Calculated properties

According to r2SCAN, monoclinic La-Pd-Pt compound La₇PdPt₄ [No. 8] has a second-order elastic constant C11 of 84.6 GPa, a second-order elastic constant C12 of 51.5 GPa, a second-order elastic constant C13 of 41.6 GPa, a second-order elastic constant C22 of 89.7 GPa, a second-order elastic constant C23 of 38.7 GPa and a second-order elastic constant C33 of 75.3 GPa.

According to r2SCAN, monoclinic Ag₂Ga₂S₃Te [No. 5] has a second-order elastic constant C44 of 22.8 GPa, a second-order elastic constant C55 of 17.1 GPa, a second-order elastic constant C66 of 25.3 GPa, a second-order elastic constant C15 of -9.6 GPa, a second-order elastic constant C25 of 0.6 GPa and a second-order elastic constant C35 of 4.7 GPa.

At the r²SCAN+rVV10 level, triclinic C₂₆H₃₆N₄O₈Zn [No. 2] shows a second-order elastic constant C44 of 7.0 GPa, a second-order elastic constant C55 of 9.3 GPa, a second-order elastic constant C66 of 5.7 GPa, a second-order elastic constant C14 of -1.6 GPa, a second-order elastic constant C15 of -3.2 GPa and a second-order elastic constant C16 of 0.4 GPa.

At the r²SCAN+rVV10 level, monoclinic La₄N₂PtTe₂ [No. 12] shows a second-order elastic constant C44 of 21.3 GPa, a second-order elastic constant C55 of 28.6 GPa, a second-order elastic constant C66 of 36.4 GPa, a second-order elastic constant C15 of -1.4 GPa, a second-order elastic constant C25 of -4.3 GPa and a second-order elastic constant C35 of 1.8 GPa.

At the r2SCAN level, monoclinic Y₅TiP₆ (yttrium titanium phosphide) [No. 12] shows a second-order elastic constant C46 of 19.9 GPa.

According to r2SCAN, tetragonal LiUN₂ (lithium uranium nitride) [No. 141] has a second-order elastic constant C11 of 261 GPa, a second-order elastic constant C12 of 114 GPa, a second-order elastic constant C13 of 122 GPa, a second-order elastic constant C33 of 220 GPa, a second-order elastic constant C44 of 62.1 GPa and a second-order elastic constant C66 of 99.5 GPa.

According to r2SCAN, BaTeF6 [P21/c] has a second-order elastic constant C46 of 3.2 GPa.

At the r2SCAN level, orthorhombic Zr₂Se (zirconium selenide) [No. 58] shows a second-order elastic constant C44 of 91.7 GPa, a second-order elastic constant C55 of 76.7 GPa and a second-order elastic constant C66 of 43.0 GPa.

According to r2SCAN, Ba3Sr [Cmcm] has a second-order elastic constant C44 of 3.0 GPa, a second-order elastic constant C55 of 9.8 GPa and a second-order elastic constant C66 of 10.0 GPa.

At the r2SCAN level, tetragonal CaRhIrAs₂ (calcium rhodium iridium arsenide) [No. 119] (remark: elastically unstable) shows a second-order elastic constant C11 of 194 GPa, a second-order elastic constant C12 of 97.9 GPa, a second-order elastic constant C13 of 67.1 GPa, a second-order elastic constant C33 of 96.9 GPa, a second-order elastic constant C44 of -12.8 GPa and a second-order elastic constant C66 of 85.1 GPa.

According to r2SCAN, orthorhombic Sr-Pt compound Sr₇Pt₃ [No. 62] has a second-order elastic constant C11 of 56.2 GPa, a second-order elastic constant C12 of 19.8 GPa, a second-order elastic constant C13 of 24.5 GPa, a second-order elastic constant C22 of 42.2 GPa, a second-order elastic constant C23 of 17.8 GPa and a second-order elastic constant C33 of 49.2 GPa.

According to r2SCAN, monazite-type AsLaO₄ has a second-order elastic constant C44 of 43.5 GPa, a second-order elastic constant C55 of 38.6 GPa, a second-order elastic constant C66 of 38.6 GPa, a second-order elastic constant C15 of 1.7 GPa, a second-order elastic constant C25 of -11.6 GPa and a second-order elastic constant C35 of -9.5 GPa.

According to r²SCAN+rVV10, monoclinic As₂O₁₂S₃ [No. 14] has a second-order elastic constant C46 of 2.4 GPa.

According to r2SCAN, orthorhombic ScIr₂Si (scandium iridium silicide) [No. 63] has a second-order elastic constant C11 of 252 GPa, a second-order elastic constant C12 of 174 GPa, a second-order elastic constant C13 of 206 GPa, a second-order elastic constant C22 of 319 GPa, a second-order elastic constant C23 of 129 GPa and a second-order elastic constant C33 of 377 GPa.

According to r2SCAN, monoclinic Ag₂As₂O₇ [No. 15] has a second-order elastic constant C44 of 53.1 GPa, a second-order elastic constant C55 of 24.8 GPa, a second-order elastic constant C66 of 11.7 GPa, a second-order elastic constant C15 of -10.3 GPa, a second-order elastic constant C25 of -10.7 GPa and a second-order elastic constant C35 of -28.0 GPa.

According to r2SCAN, Y6Ni2Zn [Immm] has a second-order elastic constant C44 of 26.7 GPa, a second-order elastic constant C55 of 17.0 GPa and a second-order elastic constant C66 of 25.3 GPa.

According to r2SCAN, cubic Al₃Si (aluminum silicide) [No. 221] has a second-order elastic constant C11 of 105 GPa, a second-order elastic constant C12 of 80.3 GPa and a second-order elastic constant C44 of 33.6 GPa.

At the r²SCAN+rVV10 level, orthorhombic CHCl₃ [No. 62] shows a second-order elastic constant C11 of 14.9 GPa, a second-order elastic constant C12 of 5.8 GPa, a second-order elastic constant C13 of 5.7 GPa, a second-order elastic constant C22 of 17.4 GPa, a second-order elastic constant C23 of 6.0 GPa and a second-order elastic constant C33 of 21.4 GPa.

According to r²SCAN+rVV10, triclinic C₁₅H₁₂O₂S [No. 2] has a second-order elastic constant C24 of 4.3 GPa, a second-order elastic constant C25 of -1.3 GPa, a second-order elastic constant C26 of -0.8 GPa, a second-order elastic constant C34 of 1.9 GPa, a second-order elastic constant C35 of -0.5 GPa and a second-order elastic constant C36 of 0.6 GPa.

According to r2SCAN, tetragonal Sr-Mg-Pd-Sn compound Sr₂MgPd₄Sn₃ [No. 115] has a second-order elastic constant C11 of 104 GPa, a second-order elastic constant C12 of 52.6 GPa, a second-order elastic constant C13 of 72.2 GPa, a second-order elastic constant C33 of 94.6 GPa and a second-order elastic constant C66 of 16.0 GPa.

At the r2SCAN level, triclinic Ba₂N₃P [No. 2] shows a second-order elastic constant C45 of -0.5 GPa, a second-order elastic constant C46 of 0.7 GPa and a second-order elastic constant C56 of -7.6 GPa.

At the r2SCAN level, tetragonal K₂C₂ (potassium carbide) [No. 142] shows a second-order elastic constant C11 of 31.8 GPa, a second-order elastic constant C12 of 16.0 GPa, a second-order elastic constant C13 of 13.5 GPa, a second-order elastic constant C33 of 36.4 GPa, a second-order elastic constant C44 of 7.0 GPa and a second-order elastic constant C66 of 10.9 GPa.

According to r2SCAN, YCuSeS [P3m1] has a second-order elastic constant C11 of 132 GPa, a second-order elastic constant C12 of 50.0 GPa, a second-order elastic constant C13 of 45.5 GPa, a second-order elastic constant C33 of 123 GPa, a second-order elastic constant C44 of 24.4 GPa and a second-order elastic constant C14 of 8.4 GPa.

At the r2SCAN level, tetragonal Zr-Ta-Mn compound ZrTa₂Mn₃ [No. 123] shows a second-order elastic constant C11 of 410 GPa, a second-order elastic constant C12 of 111 GPa, a second-order elastic constant C13 of 110 GPa, a second-order elastic constant C33 of 398 GPa, a second-order elastic constant C44 of 69.6 GPa and a second-order elastic constant C66 of 73.5 GPa.